Computed values

Ba2ZnAgN (space group P4/mmm); SevenNet-0 (machine-learned potential); lowest optical phonon at the zone centre (negative if imaginary): 21.92 cm⁻¹
HgBa2O2Cl2 (space group C2/m); PBEsol; lowest optical phonon at the zone centre (negative if imaginary): 70.51 cm⁻¹; mean electronic relative permittivity: 3.706; long-wavelength refractive index (mean over directions): 1.925